Crystal	Symmetry	Functional	Result
Ba₂MnSbO₆	I4/mmm, No. 139	r²SCAN+U	energy above the ground-state hull 0.0 meV/atom; calculated density 6.74 g cm⁻³; formation energy per atom including spin-orbit coupling -2.496 eV per atom
GaSnBrCl₂	P2₁/m, No. 11	r²SCAN+rVV10	electron band mass 0.69 m₀